compound  space group  functional  result
cubic Ti2C  -  GFN1-xTB (tight binding)  cell volume V (Z = 16) 608.8 Å³
ScSbTe3  R3m  PBE+D3(BJ)  volume of the unit cell (hexagonal axes) 447.3 Å³; number of atoms in the cell 15